When a hydrogen interstitial in Zn4TeSe3 (P-43m) is calculated with r2SCAN+rVV10 with HSE06 band edges, the transition level above valence band (+1/-1) is 1.21 eV and the transition level below conduction band (+1/-1) is 0.92 eV.

When N on O's site in AgAlO2 (Pna21) (site 4a at 0.12 0.17 0.44) is calculated with HSE06, the transition level above valence band (0/-1) is 1.83 eV and the transition level below conduction band (0/-1) is 0.55 eV.

When Nb on Al's site in amorphous MgAl2O4 (mean over sites) is calculated with r²SCAN (remark: the same calculation in HSE06 failed its lab check; a learned potential made the glass), the transition level above valence band (+2/+1) is 2.31 eV, the transition level above valence band (+1/0) is 3.13 eV and the transition level above valence band (0/-1) is 3.88 eV.

When a vacancy on the oxygen sublattice in In7GeIrO8 (F-43m) (16e (0.6, 0.6, 0.6)) is calculated with HSE06 (remark: further charges may be stable), the transition level above valence band (+2/0) is 1.29 eV and the transition level below conduction band (+2/0) is 0.09 eV.

When Ge on Zr's site next to Sr on Zr's site in monoclinic ZrO2 (P21/c) is calculated with HSE06 (remark: the host may rearrange around Ge_Zr–Sr_Zr(0)), the transition level above valence band (0/-2) is 1.57 eV and the transition level below conduction band (0/-2) is 3.64 eV.

When aluminum at the zirconium position neighboring tantalum at the hafnium position in HfZrO4 (Pc) (ordered alloy) is calculated with PBE0 (remark: some electrons of Al_Zr–Ta_Hf(-3) may be the host's own), the transition level above valence band (-2/-3) is 5.61 eV.

We ran r2SCAN with HSE06 band edges on Cl on S's site in Mg6SeS5 (C2/m) (site 4g at 0 0.33 0) and found that its transition level above valence band (+1/0) is 3.52 eV and its transition level below conduction band (+1/0) is 0.02 eV.

We ran HSE06 on a vacancy on the phosphorus sublattice in RbNaZn2P2 (P-3m1) (remark: further charges may be stable) and found that its transition level above valence band (+2/+1) is 0.25 eV, its transition level below conduction band (+2/+1) is 1.36 eV, its transition level above valence band (+1/0) is 1.28 eV, its transition level below conduction band (+1/0) is 0.33 eV, its transition level above valence band (0/-2) is 1.30 eV and its transition level below conduction band (0/-2) is 0.31 eV.

When carbon at the oxygen position in La6WO12 (R-3) (crystallographic site 18f, atomic coordinates (0.04, 0.86, 0.89)) is calculated with r2SCAN with HSE06 band edges, the transition level above valence band (+4/+3) is 0.92 eV, the transition level below conduction band (+4/+3) is 3.65 eV, the transition level above valence band (+3/+2) is 1.43 eV, the transition level below conduction band (+3/+2) is 3.14 eV, the transition level above valence band (+2/+1) is 2.46 eV and the transition level below conduction band (+2/+1) is 2.10 eV.

We ran HSE06 on a native sulfur interstitial in InAsS3 (Pnma) (remark: further charges may be stable) and found that its transition level above valence band (+4/+2) is 0.52 eV, its transition level below conduction band (+4/+2) is 1.14 eV, its transition level above valence band (+2/0) is 0.91 eV and its transition level below conduction band (+2/0) is 0.75 eV.

When magnesium at the antimony position in Sb2S3 (P-1) (2i Wyckoff site with reduced coordinates (0.39, 0.37, 0.83)) is calculated with DD-RSH-CAM, the transition level above valence band (+1/-1) is 1.10 eV and the transition level below conduction band (+1/-1) is 1.63 eV.

When a vacancy on the silicon sublattice in Ru3Al2Si3 (P-1) (2i Wyckoff site with reduced coordinates (0.27, 0.03, 0.52)) is calculated with DD-RSH-CAM, the transition level above valence band (-3/-4) is 0.03 eV and the transition level below conduction band (-3/-4) is 0.39 eV.

When oxygen at the bismuth position in Zr2Pt2GaBi (I-42d) is calculated with r2SCAN with HSE06 band edges, the transition level above valence band (0/-1) is 0.32 eV and the transition level below conduction band (0/-1) is 0.93 eV.

We ran DD-RSH-CAM on molybdenum at the barium position in tetragonal perovskite BaTiO3 (remark: By its imaginary polar vibration the perfect crystal would distort at 0 K, and these numbers are for the undistorted form) and found that its transition level above valence band (+4/+3) is 2.12 eV, its transition level below conduction band (+4/+3) is 2.22 eV, its transition level above valence band (+3/+2) is 2.52 eV and its transition level below conduction band (+3/+2) is 1.82 eV.

When a vacancy on the tungsten sublattice in 2H-WS2 (P63/mmc) is calculated with r2SCAN+rVV10 with HSE06 band edges, the transition level above valence band (-2/-3) is 1.58 eV and the transition level below conduction band (-2/-3) is 0.08 eV.

When aluminum at the titanium position in TiSn9O20 (C2/m) is calculated with HSE06 (remark: further charges may be stable), the transition level above valence band (0/-1) is 0.64 eV and the transition level below conduction band (0/-1) is 2.63 eV.

When fluorine at the oxygen position in BiTeO4 (C2) (on the 4c site with fractional coordinates (0.1, 0.3, 0.36)) is calculated with HSE06, the transition level above valence band (+1/-1) is 2.42 eV and the transition level below conduction band (+1/-1) is 1.33 eV.

When a tellurium-on-cadmium antisite in Mg2CdTe3 (Cc) is calculated with r2SCAN+rVV10 with HSE06 band edges, the transition level above valence band (-1/-2) is 1.86 eV and the transition level below conduction band (-1/-2) is 0.85 eV.

When tin at the bismuth position in BiScS3 (P21/m) is calculated with DD-RSH-CAM (remark: further charges may be stable), the transition level above valence band (+1/-1) is 1.00 eV and the transition level below conduction band (+1/-1) is 1.01 eV.

When Si on N's site in wurtzite GaN (P63mc) is calculated with r2SCAN with HSE06 band edges, the transition level above valence band (+2/+1) is 0.72 eV, the transition level below conduction band (+2/+1) is 2.48 eV, the transition level above valence band (+1/0) is 1.26 eV, the transition level below conduction band (+1/0) is 1.94 eV, the transition level above valence band (0/-1) is 1.82 eV and the transition level below conduction band (0/-1) is 1.38 eV. Experiment gives GaN (P63mc) a defect level below the conduction band of 29 meV (for Si, donor, from zero-field 1s-2p transition energy taken as 3/4 of binding energy, magneto-optical 1s-2p+ absorption), a defect level below the conduction band of 0.033 eV (for Si, donor, approximate), a defect level below the conduction band of 28.8 meV (for Si, donor, tentative impurity identification, optical measurements), a defect level above the valence band of 224 meV (for Si, acceptor on N site, low concentration) and a defect level above the valence band of 0.19 eV (for Si, acceptor).

We ran HSE06 on interstitial Cl in AlICl6 (P21) (remark: From another starting structure this defect rearranged the whole cell, so a lower form exists, its energies are upper limits, and its levels may be wrong) and found that its transition level above valence band (+1/0) is 1.20 eV, its transition level below conduction band (+1/0) is 2.22 eV, its transition level above valence band (0/-1) is 1.58 eV and its transition level below conduction band (0/-1) is 1.84 eV.

When I on Se's site in GaSe (C2/m) (site 4i at 0.04 0 0.33) is calculated with HSE06 (remark: further charges may be stable), the transition level above valence band (+1/-1) is 2.01 eV and the transition level below conduction band (+1/-1) is 0.15 eV.

We ran HSE06 on oxygen at the phosphorus position neighboring silicon at the gallium position in 3C-GaP (remark: O_P–Si_Ga(-2) has rearranged away from the named sites) and found that its transition level above valence band (0/-2) is 1.95 eV and its transition level below conduction band (0/-2) is 0.29 eV.

When phosphorus at the silicon position in GeSiS4 (I-4) is calculated with HSE06, the transition level above valence band (+1/-1) is 2.67 eV and the transition level below conduction band (+1/-1) is 0.91 eV.